DFT results

lanthanum tantalate in C2/c, no. 15 | PET-OMAD-S (machine-learned potential) | volume of the unit cell (Z = 4): 333.9 Å³
Na<sub>3</sub>Li<sub>3</sub>BeO<sub>4</sub> (sodium lithium beryllium oxide) in P6<sub>3</sub>mc, no. 186 | r²SCAN | volume of the unit cell (22 atoms): 209.7 Å³ | volume per atom: 9.530 Å³
AcZrNbO<sub>6</sub> (actinium zirconium niobium oxide) in P2/m, no. 10 | PBE0 | unit cell volume: 269.6 Å³ | number of formula units Z: 2
PtPdFe2 in Pmmm | GGA-PBE | unit cell volume: 55.69 Å³ | number of formula units Z: 1
Ni-Cu compound NiCu<sub>3</sub> in Pm-3m, no. 221 | BEEF-vdW | unit cell volume (4 atoms): 47.88 Å³ | volume per atom: 11.97 Å³
Nb<sub>2</sub>Te<sub>2</sub>S in C2/m, no. 12 | r²SCAN | unit cell volume (Z = 4): 455.3 Å³
bixbyite-type aluminum oxide | HSE | volume of the conventional unit cell: 699.2 Å³ | number of formula units Z: 16 | volume per atom: 8.740 Å³
β-cadmium tellurite in Pnma, no. 62 | RPBE (remark: it relaxed far from the starting structure) | unit cell volume: 1374 Å³ | number of formula units Z: 16 | volume per atom: 17.18 Å³
YRe2SiC in Cmcm | PET-OMat-S (machine-learned potential) | cell volume (20 atoms): 314.3 Å³
Ta-Ti-Ir compound TaTiIr<sub>10</sub> in Pmmm, no. 47 | SevenNet-0 (machine-learned potential) | unit-cell volume: 177.8 Å³ | number of atoms in the cell: 12 | volume per atom: 14.82 Å³
Hf-Ni compound HfNi<sub>3</sub> in P6<sub>3</sub>/mmc, no. 194 | GGA-PBE | volume of the conventional unit cell (Z = 2): 103.5 Å³
Zn-Pb compound Zn<sub>2</sub>Pb in Fd-3m, no. 227 | PET-OMat-S (machine-learned potential) | unit cell volume: 509.3 Å³ | number of atoms in the cell: 24 | volume per atom: 21.22 Å³
CaHfP<sub>2</sub>O<sub>8</sub> in C2/m, no. 12 | r²SCAN | unit cell volume (Z = 2): 313.4 Å³ | volume per atom: 13.06 Å³
BSb in P-6m2 | PBE+D2 | volume of the conventional unit cell: 83.80 Å³ | number of formula units Z: 2
ZnAlPS in R3m | GGA-PBEsol | unit cell volume (hexagonal axes): 238.0 Å³ | number of atoms in the cell: 12 | volume per atom: 19.83 Å³
Sc-Bi compound Sc<sub>4</sub>Bi<sub>3</sub> in I-43d, no. 220 | r2SCAN+rVV10 | conventional cell volume: 698.3 Å³ | number of atoms in the cell: 28
Sc<sub>3</sub>AlN<sub>4</sub> (scandium aluminum nitride) in Pm-3m, no. 221 | HSE | unit cell volume: 85.80 Å³ | number of atoms in the cell: 8
CaSnO<sub>2</sub> (calcium tin oxide) in P4mm, no. 99 | rVV10 | volume of the unit cell: 71.98 Å³ | number of formula units Z: 1
Ge4Se3Te in Cmc21 | rev-vdW-DF2 | cell volume V: 796.6 Å³ | number of formula units Z: 4
BaCs<sub>2</sub>SiO<sub>4</sub> in Cmce, no. 64 | r²SCAN | volume of the conventional unit cell (Z = 8): 1326 Å³
Mn-Fe-Ni compound Mn<sub>4</sub>Fe<sub>3</sub>Ni in P4/mmm, no. 123 | r²SCAN (remark: doubtful: the cells may be in different spin or electronic states, so their differences needn't come from the stated change) | unit cell volume: 98.21 Å³ | number of atoms in the cell: 8
GaKSiSeS<sub>3</sub> in P1, no. 1 | HSE | conventional cell volume: 192.3 Å³ | number of atoms in the cell: 7
Al₈GaInN₁₀ in P4/m, no. 83 | GGA-PBEsol | unit cell volume: 177.6 Å³ | number of atoms in the cell: 20
In-Au-Bi compound InAu<sub>2</sub>Bi in Pm, no. 6 | HSE (remark: doubtful: it relaxed to a cell whose proportions differ from the given one's by over 8%) | conventional cell volume: 91.44 Å³ | number of formula units Z: 1